10H-zinc monosulfide [P63mc, no. 186] / Stillinger-Weber (force field) / volume of the unit cell: 395.0 Å³ / number of formula units Z: 10
HgTiPt2 [Fm-3m, no. 225] / PBE / cell volume V: 272.3 Å³ / number of atoms in the cell: 16